1. CsDyS2 in R-3m, at 600 kelvin: r2SCAN+rVV10 phononic part of the thermal conductivity for heat flow along the crystallographic a axis 2.0 W/(m·K), κ_L along b 2.0 W/(m·K), lattice thermal conductivity along the c axis 1.4 W/(m·K)
2. SrCu3O4 in Cmmm, at 600 K: r²SCAN lattice thermal conductivity 3.4 W/(m·K), lattice thermal conductivity without isotope scattering 3.4 W/(m·K), lattice thermal conductivity κ_L for 100 nm grains 2.9 W/(m·K), lattice thermal diffusivity α_L 1.1 mm²/s, isochoric volumetric heat capacity 2.96 MJ/(m³ K), heat-capacity-weighted anharmonic linewidth-to-frequency ratio in percent 6.2
3. CoP2O6 (cobalt metaphosphate) in C2/c, at 600 kelvin: r2SCAN+U lattice thermal conductivity 2.7 W/(m·K), lattice thermal conductivity without isotope scattering 2.7 W/(m·K), lattice thermal conductivity κ_L for 100 nm grains 2.5 W/(m·K), lattice thermal diffusivity α_L 0.89 mm²/s, isochoric volumetric heat capacity 3.08 MJ/(m³ K), heat-capacity-weighted anharmonic linewidth-to-frequency ratio in percent 4.3
4. TiP2Se6 in R3, at 600 kelvin: r2SCAN+rVV10 phononic part of the thermal conductivity for heat flow along the crystallographic a axis 2.6 W/(m·K), κ_L along b 2.6 W/(m·K), lattice thermal conductivity along the c axis 0.54 W/(m·K)